DFT results

Within PBEsol+DMFT at 600 K, paramagnetic, cubic perovskite BaFeO$_3$ (double counting: following, kelvin: 600) is found to have a computed paramagnetic-phase band gap from dynamical mean-field theory of 0.0 eV, a maximum single-axis long-lived local moment of the paramagnetic phase from DMFT of 3.8 μ_B and a largest DMFT instantaneous local moment m$_{inst}$ along the spin quantisation axis of 3.98 μ_B.
Within PBEsol+DMFT at 600 K with a fixed double counting, paramagnetic, MgMnFe2As2 (P4mm) (double counting: fixed, kelvin: 600) is found to have a computed paramagnetic-phase band gap from dynamical mean-field theory of 0.0 eV, a maximum single-axis long-lived local moment of the paramagnetic phase from DMFT of 3.6 μ_B and a largest DMFT instantaneous local moment m$_{inst}$ along the spin quantisation axis of 3.76 μ_B.
Within PBEsol+DMFT at 600 K with a fixed double counting, paramagnetic, Fe2PtGa (P4/mmm) (double counting: fixed, kelvin: 600) is found to have a computed paramagnetic-phase band gap from dynamical mean-field theory of 0.0 eV, a maximum single-axis long-lived local moment of the paramagnetic phase from DMFT of 2.3 μ_B and a largest DMFT instantaneous local moment m$_{inst}$ along the spin quantisation axis of 2.59 μ_B.
Within PBEsol+DMFT at 600 K with a fixed double counting, paramagnetic, Ta$_3$Mn$_8$Al$_5$ (I4/mmm) (double counting: fixed, kelvin: 600) is found to have a computed paramagnetic-phase band gap from dynamical mean-field theory of 0.0 eV, a m*/m$_{band}$ (DMFT) of 3.3, a γ per formula unit (DMFT) of 253.3 mJ/(mol K²), a maximum single-axis long-lived local moment of the paramagnetic phase from DMFT of 1.7 μ_B and a largest DMFT instantaneous local moment m$_{inst}$ along the spin quantisation axis of 2.51 μ_B.
Within PBEsol+DMFT at 600 K, paramagnetic, perovskite CaRhO$_3$ (double counting: following, kelvin: 600) is found to have a computed paramagnetic-phase band gap from dynamical mean-field theory of 0.0 eV, a m*/m$_{band}$ (DMFT) of 1.6, a γ per formula unit (DMFT) of 27.7 mJ/(mol K²), a maximum single-axis long-lived local moment of the paramagnetic phase from DMFT of 0.5 μ_B and a largest DMFT instantaneous local moment m$_{inst}$ along the spin quantisation axis of 1.41 μ_B.
Within PBEsol+DMFT at 600 K with a fixed double counting, paramagnetic, Heusler Co$_2$MnSb (double counting: fixed, kelvin: 600) is found to have a computed paramagnetic-phase band gap from dynamical mean-field theory of 0.0 eV, a maximum single-axis long-lived local moment of the paramagnetic phase from DMFT of 3.6 μ_B and a largest DMFT instantaneous local moment m$_{inst}$ along the spin quantisation axis of 3.74 μ_B.
Within PBEsol+DMFT at 600 K with a fixed double counting, paramagnetic, ScMn$_4$P$_2$ (P4$_2$/mnm) (double counting: fixed, kelvin: 600) is found to have a computed paramagnetic-phase band gap from dynamical mean-field theory of 0.0 eV, a m*/m$_{band}$ (DMFT) of 2.7, a γ per formula unit (DMFT) of 56.2 mJ/(mol K²), a maximum single-axis long-lived local moment of the paramagnetic phase from DMFT of 1.3 μ_B and a largest DMFT instantaneous local moment m$_{inst}$ along the spin quantisation axis of 2.42 μ_B.
RbCoO$_2$ (I$\bar{4}$2d) (double counting: following, kelvin: 600) was studied in PBEsol+DMFT at 600 K, paramagnetic, where its computed paramagnetic-phase band gap from dynamical mean-field theory equals 1.8 eV, its maximum single-axis long-lived local moment of the paramagnetic phase from DMFT equals 3.6 μ_B and its largest DMFT instantaneous local moment m$_{inst}$ along the spin quantisation axis equals 3.67 μ_B.